First-principles data

zinc nitride (Zn3N2) (P-3m1, no. 164) by HSE06 hybrid DFT => volume of the unit cell 54.84 Å³, number of formula units Z 1
Cu5AgP (P4/mmm, no. 123) by optB88-vdW => unit cell volume 96.02 Å³, number of formula units Z 1, volume per atom 13.72 Å³
YAsO3 (P-1, no. 2) by r²SCAN+rVV10 => unit-cell volume 590.8 Å³, number of formula units Z 8
Zn2CdHgSe4 (P-42m, no. 111) by DFT (PBE) => volume of the unit cell (8 atoms) 214.1 Å³
ordered InP0.6As0.4 (R3m, no. 160) by DFT (PBEsol) => cell volume V (hexagonal axes) 795.2 Å³, number of atoms in the cell 30, volume per atom 26.51 Å³
In2GaAlTe4 (P3m1) by r²SCAN+rVV10 => unit cell volume 266.1 Å³, number of formula units Z 1
ZrGe2N4 (I-42d, no. 122) by HSE06 hybrid DFT => volume of the conventional unit cell 326.5 Å³, number of formula units Z 4, volume per atom 11.66 Å³
Li2PtIn (F-43m) by DFT (PBEsol) => unit-cell volume (Z = 4) 249.3 Å³
AgAuAl2O4 (C2/m) by r2SCAN meta-GGA => cell volume (Z = 4) 354.1 Å³
Rb2PdF3Cl (Amm2, no. 38) by PET-MAD-S 1.6+D3(BJ) (machine-learned potential) => cell volume V 302.7 Å³, number of atoms in the cell 14
GaP (R-3m) by DFT (PBE) => cell volume (hexagonal axes, 12 atoms) 252.3 Å³
ammonium dithiocarbamate (NH4CH2NS2) (Pca21, no. 29) by r²SCAN+rVV10 => unit-cell volume 473.0 Å³, number of formula units Z 4
V2Mo2O11 (C2/m, no. 12) by r²SCAN+U => unit cell volume 415.8 Å³, number of formula units Z 2
Ga4P3As (P3m1, no. 156) by PET-MAD-S 1.6 (machine-learned potential) => unit-cell volume 166.8 Å³, number of formula units Z 1, volume per atom 20.86 Å³
Nb2Pd (Fmmm, no. 69) by r²SCAN+rVV10 => unit cell volume (Z = 4) 199.8 Å³
ScGaO3 (Pcca, no. 54) by MACE-MPA-0+D3(BJ) (machine-learned potential) => unit cell volume (Z = 4) 234.7 Å³
beta-gallium(II) selenide (P63/mmc, no. 194) by DFT-LDA => unit cell volume 188.6 Å³, number of formula units Z 4
Mg2CdBi2 (P3m1, no. 156) by r²SCAN+rVV10 => unit cell volume 138.9 Å³, number of atoms in the cell 5
BaSb2Te4 (C2/m, no. 12) by r²SCAN+rVV10 => unit cell volume (Z = 2) 538.0 Å³
Hf3ZrO (R-3, no. 148) by r2SCAN meta-GGA => cell volume V (hexagonal axes, Z = 18) 1663 Å³
silicon carbide (SiC) (Pmma, no. 51) by PBE+D3 => volume of the unit cell 42.44 Å³, number of formula units Z 2
Ba2HFBr2 (P-4m2, no. 115) by r2SCAN meta-GGA => volume of the conventional unit cell (Z = 1) 152.6 Å³
AgAl3 (P4/nmm, no. 129) by PET-MAD-S 1.6 (machine-learned potential) => unit cell volume 129.4 Å³, number of atoms in the cell 8, volume per atom 16.17 Å³
Ti6InSn (P-6m2, no. 187) by HSE06 hybrid DFT => unit-cell volume (Z = 1) 141.7 Å³, volume per atom 17.72 Å³
LaAg2Ga2 (I4/mmm) by PET-OMat-S (machine-learned potential) => volume of the unit cell 215.5 Å³, number of formula units Z 2
Cd3Hg2SSe4 (R3m, no. 160) by HISS => unit-cell volume (hexagonal axes) 837.2 Å³, number of formula units Z 3, volume per atom 27.91 Å³
HfNiAl (P-62m, no. 189) by r2SCAN meta-GGA => unit cell volume 138.9 Å³, number of formula units Z 3
ordered Hg0.5Cd0.5Se (P63mc, no. 186) by SevenNet-l3i5+D3(BJ) (machine-learned potential) => unit cell volume (8 atoms) 233.8 Å³, volume per atom 29.23 Å³
TaPt2 (Immm, no. 71) by optB88-vdW => unit-cell volume 97.05 Å³, number of formula units Z 2
LiErSe2 (R-3m) by r²SCAN+rVV10 => unit cell volume (hexagonal axes) 267.8 Å³, number of atoms in the cell 12
TaRu4Al3 (Pmmm, no. 47) by SCAN => unit cell volume (Z = 1) 109.5 Å³, volume per atom 13.69 Å³
ZrIBr (R3m, no. 160) by r²SCAN+D4 => unit cell volume (hexagonal axes, 9 atoms) 255.9 Å³